tetragonal Ta2Ni3 (space group P4/nmm, #129) by MACE-MPA-0 (machine-learned potential) => unit-cell volume 138.3 Å³, number of atoms in the cell 10
MgPd3Pt2 (space group P-3m1) by PET-OMat-S (machine-learned potential) => unit-cell volume 93.96 Å³, number of formula units Z 1
orthorhombic Ca2MgAsSb (space group Cmc2_1, #36) by optPBE-vdW => unit-cell volume 566.0 Å³, number of formula units Z 4
tetragonal AgBGeO4 (space group I-4, #82) by PBEsol+D3(BJ) => unit-cell volume (14 atoms) 164.4 Å³
HfCoNiSi2 (space group I-4m2) by DFT (PBE) => unit-cell volume 135.3 Å³, number of atoms in the cell 10, volume per atom 13.53 Å³
rhombohedral NaLiV2Mo2O12 (space group R3, #146) by r2SCAN+rVV10 => unit-cell volume (hexagonal axes, 54 atoms) 614.0 Å³
hexagonal CoSe (cobalt(II) selenide) (space group P6_3/mmc, #194) by PET-OMat-S (machine-learned potential) => unit-cell volume (4 atoms) 58.94 Å³, volume per atom 14.74 Å³
chromium vanadate-III by PET-OMat-S (machine-learned potential) (remark: not the ground state) => unit-cell volume 294.1 Å³, number of atoms in the cell 24
rhombohedral Cd2SSe (space group R-3m, #166) by DFT (PBE) => unit-cell volume (hexagonal axes) 263.9 Å³, number of formula units Z 3
Y3ZrTiPt3 (space group P-31m) by r2SCAN meta-GGA => unit-cell volume 343.0 Å³, number of atoms in the cell 16, volume per atom 21.44 Å³
tetragonal GeSc2Se2Te2 (space group I-4m2, #119) by DFT (PBEsol) => unit-cell volume 356.4 Å³, number of formula units Z 2, volume per atom 25.45 Å³
monoclinic Gd3Ni7P4 (space group C2/m, #12) by PBE+U => unit-cell volume (28 atoms) 404.0 Å³
rhombohedral NdSb7Te2 (space group R-3m, #166) by r2SCAN+rVV10 => unit-cell volume (hexagonal axes) 939.0 Å³, number of atoms in the cell 30, volume per atom 31.30 Å³
monoclinic Al2SSe2 (space group Cm, #8) by DFT (PBEsol) (remark: doubtful: it relaxed to a cell whose proportions differ from the given one's by over 8%) => unit-cell volume (Z = 2) 236.2 Å³
Ni2PdSn (space group P4/mmm) by SOGGA11 => unit-cell volume (4 atoms) 59.27 Å³
tetragonal KTaO2S (space group P4mm, #99) by DFT (PBEsol) => unit-cell volume (Z = 1) 90.06 Å³